r²SCAN+rVV10 run on BaSn3S4 [Cmcm, no. 63] finished: Ba 5p orbital occupancy per atom = 6.0, barycentre of the filled part of the Ba 5p band referenced to the valence band edge E_v = -13.19 eV, Sn 5s orbital occupancy per atom = 1.8, barycentre of the filled part of the Sn 5s band referenced to the valence band edge E_v = -6.02 eV, Sn 5p orbital occupancy per atom = 1.8, S 3p orbital occupancy per atom = 4.8